DFT results

Within r2SCAN, Pt3KP4 [P6/mmm, #191] is found to have a unit cell volume (8 atoms) of 184.4 Å³. IrAl5 [Pmmm] was studied in PBEsol, where its conventional cell volume (Z = 1) equals 89.76 Å³. Within rVV10, FeNb2TeS5 [Cm] is found to have a conventional cell volume (Z = 2) of 377.9 Å³ and a volume per atom of 21.00 Å³. Within PET-OMAD-S+D3(BJ) (machine-learned potential), Ga3AlCu4Te8 [P1, #1] is found to have a unit cell volume of 402.2 Å³, a number of formula units Z of 1 and a volume per atom of 25.14 Å³. AgW [Pm-3m] was studied in SevenNet-l3i5 (machine-learned potential), where its unit cell volume equals 33.99 Å³ and its number of atoms in the cell equals 2. Within PBEsol, GePbCSn [R3m] is found to have a unit cell volume (hexagonal axes, 24 atoms) of 534.3 Å³. zinc-blende CdSe was studied in r2SCAN, where its unit-cell volume equals 231.3 Å³, its number of formula units Z equals 4 and its volume per atom equals 28.91 Å³. Within r2SCAN, Mo2VN4 [Pm, #6] is found to have a conventional cell volume (Z = 1) of 71.96 Å³. Y2AgAsTe2 [I-4m2, #119] was studied in PBEsol, where its volume of the conventional unit cell (12 atoms) equals 413.5 Å³. PbYAsI2 [P-6m2, #187] was studied in r2SCAN+rVV10, where its unit cell volume (5 atoms) equals 225.1 Å³ and its volume per atom equals 45.02 Å³. Within r2SCAN, NiRu3Zr2SiGe2 [Pm, #6] is found to have a cell volume (Z = 1) of 138.6 Å³. Heusler Cu2ZrAl [Fm-3m] was studied in r2SCAN, where its unit cell volume equals 238.7 Å³, its number of atoms in the cell equals 16 and its volume per atom equals 14.92 Å³. Within PBE, LuCoIn4 [P2/m] is found to have a unit cell volume (12 atoms) of 274.0 Å³. Mg5Se4Te [I-4m2, #119] was studied in revPBE+D3(BJ), where its unit cell volume equals 542.7 Å³ and its number of formula units Z equals 2. Within rev-vdW-DF2, PdBr4 [P2/c, #13] is found to have a volume of the conventional unit cell (10 atoms) of 267.1 Å³ and a volume per atom of 26.71 Å³. Within GFN1-xTB (tight binding), SnSi4Ge4C [P1] is found to have a unit cell volume (Z = 1) of 206.7 Å³. Ti3ZrSe6Te2 [P3m1, #156] was studied in r2SCAN+rVV10, where its unit cell volume (12 atoms) equals 293.0 Å³. Within r2SCAN+rVV10, NbCd2S2 [R3m, #160] is found to have a cell volume (hexagonal axes) of 301.2 Å³ and a number of formula units Z of 3. Within PBEsol, MoHf5C4 [P-3m1, #164] is found to have a unit cell volume (10 atoms) of 143.8 Å³. TiTaNbAl9 [Fmm2] was studied in HSE06, where its unit-cell volume (48 atoms) equals 753.5 Å³. Sn2Si3C4Ge [P3m1, #156] was studied in r2SCAN, where its unit cell volume equals 145.0 Å³ and its number of atoms in the cell equals 10. Within PBE+D3, GeSSe [P3m1, #156] is found to have a unit cell volume of 65.13 Å³ and a number of atoms in the cell of 3. PtFe2 [Fd-3m, #227] was studied in EAM (force field), where its volume of the unit cell equals 294.7 Å³ and its number of atoms in the cell equals 24. NaCl3 [Pnma, #62] was studied in r2SCAN, where its unit-cell volume (Z = 4) equals 381.6 Å³.